Calculated properties

r2SCAN+D3(BJ) gives C₄H₅N₃O₅ (space group P-1, No. 2) a cell volume V (34 atoms) of 318.1 Å³.
r2SCAN+U predicts that Cd₄Fe₁₆V₃O₃₂ (space group R3m, No. 160) has a unit cell volume (hexagonal axes) of 1902 Å³, a number of atoms in the cell of 165 and a volume per atom of 11.53 Å³.
DFT-LDA gives IrSiGe (space group Pmn2₁, No. 31) a unit-cell volume of 96.19 Å³, a number of atoms in the cell of 6 and a volume per atom of 16.03 Å³.
r²SCAN gives Ti₂CrC₃ (space group P6₃/mmc, No. 194) a conventional cell volume of 113.0 Å³, a number of atoms in the cell of 12 and a volume per atom of 9.420 Å³.
GGA-PBEsol predicts that UAu2B2C (space group I4/mmm) has a volume of the unit cell of 159.3 Å³ and a number of atoms in the cell of 12.
GGA-PBEsol gives CsInTe (space group Cmcm) a cell volume V of 490.3 Å³ and a number of formula units Z of 4.
PET-OMat-S (machine-learned potential) predicts that Ge₂SeTe (space group I-42d, No. 122) has a volume of the unit cell of 528.6 Å³ and a number of atoms in the cell of 16.
GGA-PBE predicts that LaMnGe (space group P4/nmm) has a cell volume V of 133.3 Å³ and a number of formula units Z of 2.